Calculated properties

With DFT (r2SCAN), we obtain for CsCl-type HfPd a colour CIELAB (L*) of 82, a colour CIELAB (a*) of -8, a colour CIELAB (b*) of 34 and a colour CIELAB (C*) of 35.
Calculations on CrGaZn₂ (space group P4/mmm) with DFT (r2SCAN) yield a colour CIELAB (L*) of 80, a colour CIELAB (a*) of -2, a colour CIELAB (b*) of -5 and a colour CIELAB (C*) of 5.
With DFT (r2SCAN), we obtain for Au₂BaCaGe₂ (space group P3̄m1) a colour CIELAB (L*) of 74, a colour CIELAB (a*) of -1, a colour CIELAB (b*) of -5 and a colour CIELAB (C*) of 5.
Calculations on AsSeTe₂Y₄ (space group P2/m) with r2SCAN+rVV10 yield a colour CIELAB (L*) of 55, a colour CIELAB (a*) of 6, a colour CIELAB (b*) of 2 and a colour CIELAB (C*) of 7.
With DFT (r2SCAN), we obtain for SnTi₂ (space group I4/mmm) a colour CIELAB (L*) of 77, a colour CIELAB (a*) of 1, a colour CIELAB (b*) of 3 and a colour CIELAB (C*) of 3.
Calculations on PdPt2Sn6 (space group P-3m1) with DFT (r2SCAN) yield a colour CIELAB (L*) of 83, a colour CIELAB (a*) of -2, a colour CIELAB (b*) of 0.00 and a colour CIELAB (C*) of 2.
Calculations on AuSnTe (space group P2₁3) with r2SCAN+rVV10 yield a colour CIELAB (L*) of 80, a colour CIELAB (a*) of -1, a colour CIELAB (b*) of 0.00 and a colour CIELAB (C*) of 1.
With DFT (r2SCAN), we obtain for GeRh₅Sn (space group P4/mmm) a colour CIELAB (L*) of 82, a colour CIELAB (a*) of 0.00, a colour CIELAB (b*) of -1 and a colour CIELAB (C*) of 1.
Calculations on YTeS (space group Immm) with r2SCAN+rVV10 yield a colour CIELAB (L*) of 69, a colour CIELAB (a*) of -1, a colour CIELAB (b*) of 18 and a colour CIELAB (C*) of 18.
With DFT (r2SCAN), we obtain for La2Ir12P7 (space group P-6) a colour CIELAB (L*) of 75, a colour CIELAB (a*) of -1, a colour CIELAB (b*) of 1 and a colour CIELAB (C*) of 1.
With DFT (r2SCAN), we obtain for GaGe₃Pt₂Sc₂ (space group Cm) a colour CIELAB (L*) of 78, a colour CIELAB (a*) of -1, a colour CIELAB (b*) of 2 and a colour CIELAB (C*) of 2.
With DFT (r2SCAN), we obtain for Ru₂ScSi (space group Cmcm) a colour CIELAB (L*) of 76, a colour CIELAB (a*) of -1, a colour CIELAB (b*) of 0.00 and a colour CIELAB (C*) of 1.
Calculations on CaCoSn₃ (space group I4mm) with DFT (r2SCAN) yield a colour CIELAB (L*) of 79, a colour CIELAB (a*) of 6, a colour CIELAB (b*) of 2 and a colour CIELAB (C*) of 6.
Calculations on La₅S₄Se (space group Immm) with r2SCAN+rVV10 yield a colour CIELAB (L*) of 62, a colour CIELAB (a*) of 31, a colour CIELAB (b*) of 12 and a colour CIELAB (C*) of 33.
Calculations on Al₄GaV₄ (space group I4/mmm) with DFT (r2SCAN) yield a colour CIELAB (L*) of 79, a colour CIELAB (a*) of -2, a colour CIELAB (b*) of 2 and a colour CIELAB (C*) of 3.
Calculations on V2Mn3Si (space group Cmmm) with DFT (r2SCAN) yield a colour CIELAB (L*) of 76, a colour CIELAB (a*) of 1, a colour CIELAB (b*) of -1 and a colour CIELAB (C*) of 2.
Calculations on CoGa₅Yb (space group P4/mmm) with DFT (r2SCAN) yield a colour CIELAB (L*) of 79, a colour CIELAB (a*) of 0.00, a colour CIELAB (b*) of -7 and a colour CIELAB (C*) of 7.
Calculations on ScV₂ (space group I4/mmm) with DFT (r2SCAN) yield a colour CIELAB (L*) of 78, a colour CIELAB (a*) of 0.00, a colour CIELAB (b*) of -1 and a colour CIELAB (C*) of 1.
With DFT (r2SCAN), we obtain for ScZr3Nb (space group P-1) a colour CIELAB (L*) of 81, a colour CIELAB (a*) of 1, a colour CIELAB (b*) of -1 and a colour CIELAB (C*) of 1.
With DFT (r2SCAN), we obtain for Co₄FeTi₅ (space group P4/mmm) a colour CIELAB (L*) of 76, a colour CIELAB (a*) of 2, a colour CIELAB (b*) of -3 and a colour CIELAB (C*) of 3.
With DFT (r2SCAN), we obtain for C₂SbSc₄Se (space group P6̄m2) a colour CIELAB (L*) of 73, a colour CIELAB (a*) of -8, a colour CIELAB (b*) of 4 and a colour CIELAB (C*) of 9.
With r2SCAN+rVV10, we obtain for La6As3PS2 (space group C2/m) a colour CIELAB (L*) of 61, a colour CIELAB (a*) of -2, a colour CIELAB (b*) of 0.00 and a colour CIELAB (C*) of 2.
With DFT (r2SCAN), we obtain for CuAu2GeSe4 (space group I-4) a colour CIELAB (L*) of 55, a colour CIELAB (a*) of 5, a colour CIELAB (b*) of -10 and a colour CIELAB (C*) of 11.
With DFT (r2SCAN), we obtain for PdPt₉Zr₂ (space group P4/mmm) a colour CIELAB (L*) of 83, a colour CIELAB (a*) of 0.00, a colour CIELAB (b*) of 5 and a colour CIELAB (C*) of 5.